DFT results

## RbAuBr4 (rubidium tetrabromoaurate(III)) in P21/c, #14
r2SCAN+rVV10 shifted to the HSE06 gap results
calculated onset above band gap: 0.12 eV
onset of direct absorption at 10 per μm: 2.62 eV
direct absorption at 589 nm: 0.00 per μm
efficiency of an ideal solar cell 0.5 μm thick by direct absorption: 11.0 %